Computed values

crystal & space group & system & theory & median phonon mean free path for heat conduction [nm] & median velocity of the phonons responsible for heat conduction [km s⁻¹] & median lifetime of the phonons responsible for heat conduction [ps] \\
\hline
Y$_2$Si$_4$CN$_6$ & P2$_1$/c, monoclinic & at T = 600 K & r²SCAN & 1.9 & 2.4 & 0.91 \\
O1-cobalt dioxide & - & at T = 300 K & r²SCAN+U+rVV10 & 100 & 5.1 & 18 \\